Computed values

Q: What does r²SCAN give for tetragonal lead orthogermanate [P4<sub>2</sub>/mbc]?
A: The G-modulus is 20 GPa and the E-modulus is 55 GPa.

Task: estimate the r²SCAN result for trigonal CsP<sub>3</sub>O<sub>8</sub> [P-3].
Answer: G-modulus 42 GPa and E-modulus 98 GPa

Q: What does r²SCAN give for orthorhombic Cr<sub>3</sub>CAs [Cmcm]?
A: The G-modulus is 82 GPa and the E-modulus is 197 GPa.

Q: What does r²SCAN give for Ti3CoIr2GaAl2 [Amm2]?
A: The G-modulus is 87.7 GPa, the E-modulus is 227 GPa, the Poisson's ratio is 0.30, the density ρ is 9.00 g/cm³, the B is 185 GPa and the universal anisotropy factor A<sub>U</sub> is 0.08.

Q: What does r²SCAN give for ScV3B8 [P6/mmm]?
A: The G-modulus is 253 GPa and the E-modulus is 576 GPa.

Task: estimate the r2SCAN+U result for rhombohedral Na<sub>3</sub>Co(NO<sub>2</sub>)<sub>6</sub> [R-3].
Answer: G-modulus 16.6 GPa, E-modulus 42.8 GPa, Poisson's ratio 0.29, density ρ 2.59 g/cm³, B 34.1 GPa and universal anisotropy factor A<sub>U</sub> 0.93

Task: estimate the r2SCAN+rVV10 result for monoclinic ordered YTe<sub>0.2</sub>Se<sub>0.8</sub> [C2/m].
Answer: G-modulus 35.2 GPa, E-modulus 92.4 GPa, Poisson's ratio 0.31, density ρ 5.98 g/cm³, B 81.6 GPa and universal anisotropy factor A<sub>U</sub> 4.2

Q: What does r2SCAN+U give for SnVO4 [Cmmm]?
A: The G-modulus is 117 GPa and the E-modulus is 301 GPa.